First-principles data

| crystal | space group | case | theory | remark | result |
|---|---|---|---|---|---|
| Cr3Pd7(110) surface | #12 | film 14.9 angstroms in thickness | r2SCAN+rVV10 | not the ground state | magnetic moment per atom 1.09 μB per atom |
| C14 Laves phase ThTc2 | - | - | DFT (r2SCAN) | - | mass per unit volume 12.26 g/cm3; energy above the convex hull of competing phases -9 meV per atom; cohesive energy of the solid 6.28 eV/atom; density of states at the Fermi level 0.72 per eV per atom |